Simulation summary

When Fe2ZnS4 (space group Ama2) is calculated with HSE06, the magnetic moment per atom is 0.00 Bohr magnetons per atom. We ran r2SCAN+U on Tc3TiCu3CaO12 (space group R-3) (remark: the magnetic order is undecided) and found that its magnetic moment per atom is 0.00 Bohr magnetons per atom. When AgBa4AsI2 (space group P2/m) is calculated with r2SCAN+rVV10, the magnetic moment per atom is 0.11 Bohr magnetons per atom. When KNpAs2O8 (space group C2/m) is calculated with r2SCAN, the magnetic moment per atom is 0.17 Bohr magnetons per atom. When La2CoRhGe4 (space group Amm2) is calculated with r2SCAN, the magnetic moment per atom is 0.00 Bohr magnetons per atom. We ran r2SCAN on Rb2AcF6 (space group Immm) and found that its magnetic moment per atom is 0.11 Bohr magnetons per atom. We ran rev-vdW-DF2 on MnC18N5H16O4 (space group P-1) and found that its magnetic moment per atom is 0.09 Bohr magnetons per atom. When GaCu2LaCa2O7 (space group P1) is calculated with r2SCAN, the magnetic moment per atom is 0.00 Bohr magnetons per atom. When CaIn2P2 (space group R-3m) is calculated with HSE06+D3, the magnetic moment per atom is 0.00 Bohr magnetons per atom. As measured, ZnO (P63mc) has a saturation moment per atom of 0.0045 μB (298 K, defect-induced, 480 nm sputtered oxygen-tuned film; thicker films diamagnetic, SQUID magnetometry). We ran r2SCAN on wurtzite ZnO and found that its magnetic moment per atom is 0.00 Bohr magnetons per atom. We ran r2SCAN on CrMo4V8 (space group C2/m) and found that its magnetic moment per atom is 0.00 Bohr magnetons per atom. When PdZnCuO4 (space group Imma) is calculated with r2SCAN+U, the magnetic moment per atom is 0.00 Bohr magnetons per atom. When AgCu7F12 (space group Im-3) is calculated with r2SCAN, the magnetic moment per atom is 0.20 Bohr magnetons per atom. When Na2AgAlSb2 (space group P-4m2) is calculated with PBEsol, the magnetic moment per atom is 0.00 Bohr magnetons per atom. We ran r2SCAN on Sr3Ti2RuO9 (space group P-3m1) and found that its magnetic moment per atom is 0.13 Bohr magnetons per atom. We ran r2SCAN on In2CuCoNi2 (space group P3m1) and found that its magnetic moment per atom is 0.28 Bohr magnetons per atom. We ran r2SCAN on ScRh2Pb (space group Fm-3m) and found that its magnetic moment per atom is 0.20 Bohr magnetons per atom. When Zn2Y3Ca (space group P4/mmm) is calculated with r2SCAN, the magnetic moment per atom is 0.19 Bohr magnetons per atom. When TaNF2 (space group P4/nmm) is calculated with r2SCAN+rVV10, the magnetic moment per atom is 0.00 Bohr magnetons per atom. We ran HSE06 on Cu4Ni3Fe (space group I4/mmm) (at a pressure of 15 GPa) and found that its magnetic moment per atom is 0.57 Bohr magnetons per atom. We ran MS0 on SnNi2MnN (space group P4/mmm) and found that its magnetic moment per atom is 0.49 Bohr magnetons per atom. We ran r2SCAN+U on MoLaO3 (space group Pnma) and found that its magnetic moment per atom is 0.00 Bohr magnetons per atom. When V2NbBaO8 (space group C2/m) is calculated with r2SCAN+U, the magnetic moment per atom is 0.08 Bohr magnetons per atom. When a D019 PtCo3(0001) slab (space group P63/mmc) (slab thickness = 4.1 Å) is calculated with r2SCAN, the magnetic moment per atom is 1.66 Bohr magnetons per atom.